Formula & Space group & Functional & Result \\
\hline
CsYbS2 & P63/mmc & MACE-MPA-0 (machine-learned potential) & conventional cell volume 247.6 Å³; number of formula units Z 2; volume per atom 30.94 Å³ \\
Ta$_{2}$Mn$_{2}$NbNi & No. 12 & HSE12 & conventional cell volume (Z = 2) 169.7 Å³ \\
Hf$_{2}$PtSe$_{4}$Te$_{2}$ & No. 8 & PET-OMat-S+D3(BJ) (machine-learned potential) & conventional cell volume (Z = 2) 441.6 Å³; volume per atom 24.53 Å³ \\
KNiSiO$_{4}$ & No. 173 & PBE+U & conventional cell volume 215.2 Å³; number of formula units Z 2 \\
Pb5SnSe3Te3 & P3m1 & DFT-PBEsol & conventional cell volume 365.6 Å³; number of formula units Z 1 \\
Pd2 Sn2 U1 & I4/mmm & DFT (LDA) & conventional cell volume (Z = 2) 205.4 Å³; volume per atom 20.54 Å³ \\
TaNbRu$_{2}$ & No. 123 & optB88-vdW & conventional cell volume 64.47 Å³; number of formula units Z 1; volume per atom 16.12 Å³ \\
PdSeI$_{2}$ & No. 2 & DFT-PBEsol & conventional cell volume 225.5 Å³; number of formula units Z 2 \\
In$_{2}$GaAlSbAs$_{3}$ & No. 8 & DFT-PBEsol & conventional cell volume (16 atoms) 430.7 Å³ \\
KBe$_{2}$H$_{2}$F$_{3}$ & No. 157 & r2SCAN+rVV10 & conventional cell volume 94.16 Å³; number of formula units Z 1; volume per atom 11.77 Å³ \\
Fe$_{2}$PtNi & No. 47 & DFT-PBEsol & conventional cell volume (Z = 1) 48.59 Å³ \\
Y5Cd & P4/mmm & DFT-PBEsol & conventional cell volume 174.3 Å³; number of atoms in the cell 6 \\
hashemite (barium chromate) & - & B3LYP & conventional cell volume 389.5 Å³; number of atoms in the cell 24 \\
zinc-blende GaP & F-43m & DFT-r2SCAN & conventional cell volume 162.1 Å³; number of formula units Z 4; volume per atom 20.26 Å³ \\
manganese telluride & No. 36 & DFT-PBEsol & conventional cell volume (8 atoms) 232.3 Å³ \\
Ta5Al2C3 & R-3m & DFT-PBE & conventional cell volume (hexagonal axes, 30 atoms) 414.9 Å³ \\